Computed values

Measurements on unstrained Ni (Fm-3m) find a Sommerfeld coefficient of 7.28 mJ/(mol K²) (low temperature).
Q: What does PBEsol+DMFT give for Ni in Fm-3m ([111] axis strained uniaxially by -1.5%)?
A: The electronic specific heat coefficient is 21.76 mJ/(mol K²).

Q: What does r2SCAN, quasi-harmonic to first order, at constant pressure, with the electrons' part, if any give for Tm2In3 in P4/m?
A: The r2SCAN-calculated heat capacity Cp at 300 K is 128.0 J/(mol K).

Q: What does DFT (r2SCAN) give for Ti3Rh4Zn in P4/mmm?
A: The energy above the convex hull is 33 meV per atom, the E_coh per atom is 5.46 eV/atom, the D(EF) is 0.84 per eV per atom, the γ_band is 15.92 mJ/(mol K²) and the ρ is 8.99 g/cm3.

Task: estimate the DFT (r2SCAN) result for bismuth vanadium sulfide (Bi2V3S6) in P63/mcm.
Answer: energy above the convex hull 55 meV per atom, E_coh per atom 4.20 eV/atom, D(EF) 0.11 per eV per atom, γ_band 2.9 mJ/(mol K²), ρ 5.47 g/cm3 and heat of formation with spin-orbit effects included -0.905 eV/atom